DFT results

| Crystal | Space group | System | Theory | Mean outward shift of the defect site's first shell of neighbours [Å] | Largest shift of a host atom [Å] |
|---|---|---|---|---|---|
| tetragonal BaPt2P | #141 | neutral platinum on the phosphorus site (Pt(P)), 32-atom cell | r2SCAN meta-GGA | 0.222 | 0.285 |
| orthorhombic Co7Ni5 | #25 | neutral vacancy on the cobalt sublattice (V(Co)) (site 2 of 5), 36-atom cell | r2SCAN meta-GGA | -0.021 | 0.033 |